| Formula | Space group | System | Method | Median MFP of heat-carrying phonons [nm] | Median velocity of the phonons responsible for heat conduction [km/s] | Median phonon scattering time for heat-carrying modes [ps] |
|---|---|---|---|---|---|---|
| VS$_{3}$ | P2$_{1}$/m | temperature: 300 K | r2SCAN+rVV10 | 28 | 3.2 | 7.8 |
| Cd$_{2}$Si$_{2}$AsP$_{3}$ | C2 | temperature: 600 K | r2SCAN | 160 | 2.9 | 47 |
| C54 titanium digermanide | Fddd | temperature: 300 K | r2SCAN | 38 | 3.1 | 12 |
| CdBe4Te5 | I-4m2 | at 600 K | r2SCAN+rVV10 | 22 | 1.8 | 13 |